strontium gallium oxide Sr3Ga2O6 [R-3]
functional: r²SCAN
D_calc: 4.63 g/cc
ΔE vs. competing phases: 46 meV/atom
cohesive energy: 5.15 eV per atom

MnTeS [F-43m]
functional: r²SCAN
maximum spin moment within an atomic sphere: 3.25 μ_B
energy by which the best altermagnetic configuration is favored over the best non-altermagnetic one: -65 meV per magnetic atom

Li2CaSiO4 [I-42m], at T = 600 K
functional: r²SCAN
lattice contribution to the thermal conductivity: 3.9 W/m-K
κL (isotopically pure): 3.9 W/m-K
κL at 100 nm grain size: 3.5 W/m-K
lattice thermal diffusivity: 1.1 mm²/s
CV: 3.62 MJ/(m³ K)
anharmonic phonon linewidth as a percentage of phonon frequency (weighted by heat capacity): 4.1

bixbyite In2O3 [Ia-3], W-on-In substitution complexed with an In vacancy defect
functional: HSE
pairing energy (EF = Ev + Eg/2, > 0 is attractive): 1.54 eV
pairing energy (n-type limit, EF = Ec, > 0 is attractive): 3.89 eV
pairing energy (neutral defects, > 0 is attractive): 5.44 eV

CsCl-type MnPd, ε_biax = +2.4% in the (001) plane, all other strains zero
functional: PBEsol+DMFT
remark: not the ground state
calculated band gap: 0.00 eV
experiment: unstrained MnPd (P4/mmm): band gap = 0 eV (metallic, no gap)

C6H14Cl2CuN6O4 [P21/c]
functional: r2SCAN+rVV10
opposite-spin valence band edge below the VBM: 0.73 eV
absolute difference between majority- and minority-spin CBM energies: 2.92 eV

iridium germanide IrGe [Pnma]
functional: LDA
DOS near EF (about ±0.2 eV): 0.564 states/eV per atom

Ba10Bi4O3 [I4/mmm]
functional: r2SCAN+rVV10
r.m.s. amplitude of thermal vibration of Ba along the c-axis at T = 298 K: 0.128 Å
rms thermal displacement of Ba atoms normal to the c axis at 298 K: 0.122 Å
r.m.s. amplitude of thermal vibration of Bi along the c-axis at T = 298 K: 0.107 Å
rms thermal displacement of Bi atoms normal to the c axis at 298 K: 0.115 Å
r.m.s. amplitude of thermal vibration of O along the c-axis at T = 298 K: 0.147 Å
rms thermal displacement of O atoms normal to the c axis at 298 K: 0.107 Å

titanium tungsten oxide Ti3W2O12 [Pbcn]
functional: r2SCAN shifted to the HSE06 gap
real part of the refractive index for E ∥ a at 589 nm: 2.13
n (E ∥ b, λ = 589 nm): 2.15
c-axis refractive index at 589 nm: 2.15

hafnium titanium nickel antimonide HfTi2Ni4Sb4 [I-42m]
functional: r2SCAN+SOC
spin splitting ΔEVB: 3 meV
spin-splitting parameter α of the valence band: 0.07 eV Å
conduction band spin-splitting energy: 0.00 meV

ScPtZnIn [F-43m]
functional: r²SCAN
average QTAIM charge of Sc: 1.56 e
average QTAIM charge of Pt: -1.69 e
average QTAIM charge of Zn: -0.18 e
average QTAIM charge of In: 0.31 e

Y5Zn2Sn intermetallic [I4/mcm]
functional: r²SCAN
volume-normalized absorption cross section of a small nanosphere in water (400–700 nm): 24 μm²/μm³
volume-normalized absorption cross section of a small nanosphere in water (700–1350 nm): 6.6 μm²/μm³

LaHfFe2 intermetallic [P2/m]
functional: r²SCAN
site magnetic moment (max.): 2.59 μ_B
magnetization: 0.54 T
magnitude of the spin polarization at the Fermi level: 18 %
energy gain of the FM state over the most stable alternative spin configuration: 16 meV per magnetic atom

SrCa4P8 [C2/m]
functional: r2SCAN+SOC
spin splitting ΔEVB: 0.00 meV
spin-splitting parameter α of the valence band: 0.00 eV Å
conduction band spin-splitting energy: 0.00 meV
SOC-induced spin-splitting parameter α (conduction band): 0.00 eV Å

thallium barium molybdenum chloride Tl2BaMoCl8 [P2/m]
functional: HSE
largest unsigned sphere-projected magnetic moment among molybdenum sites: 1.39 μ_B

CuAlSn2As4 [I-42m]
functional: r²SCAN
average volume per atom: 24.8 Å3/atom